DFT results

DFT-r2SCAN gives Sm2O2Se (space group P-3m1) (temp. 600 K) a lattice heat conductivity of 6.4 W/(m K), a lattice thermal conductivity without isotope scattering of 6.6 W/(m K), a polycrystalline lattice thermal conductivity (100 nm grain size) of 4.8 W/(m K), a thermal diffusivity α (lattice only) of 3.0 mm²/s, an isochoric heat capacity per unit volume of 2.15 MJ/(m³ K) and a heat-capacity-weighted anharmonic phonon linewidth as a percentage of frequency of 2.8.
r²SCAN+U predicts that PbMnO(BO3) (space group Pnma) (temp. 600 K) has a lattice heat conductivity of 1.5 W/(m K), a lattice thermal conductivity without isotope scattering of 1.6 W/(m K), a polycrystalline lattice thermal conductivity (100 nm grain size) of 1.4 W/(m K), a thermal diffusivity α (lattice only) of 0.52 mm²/s, an isochoric heat capacity per unit volume of 2.92 MJ/(m³ K) and a heat-capacity-weighted anharmonic phonon linewidth as a percentage of frequency of 5.3.